DFT results

CdZn5P4 (P-42m, no. 111) by PET-OMat-S (machine-learned potential) → unit-cell volume 197.1 Å³, number of formula units Z 1, volume per atom 19.71 Å³
TmTe (P63/mmc) by r²SCAN → volume of the unit cell (Z = 2) 112.5 Å³
Sr2CaAu (P4mm, no. 99) by MS-B86bl → unit-cell volume 155.6 Å³, number of formula units Z 1
BaOs2As2 (I4/mmm, no. 139) by LDA → volume of the conventional unit cell (Z = 2) 204.8 Å³
LaCu (P6_3/mmc, no. 194) by PBEsol → cell volume V 96.60 Å³, number of formula units Z 2
Ti8Co2CuC8 (Cmme) by r²SCAN → cell volume 794.2 Å³, number of atoms in the cell 76
alpha-Li2O by PBE → unit cell volume 99.03 Å³, number of formula units Z 4
Cs2Li3FeO4 (Ibam, no. 72) by r²SCAN+U → unit cell volume 600.4 Å³, number of atoms in the cell 40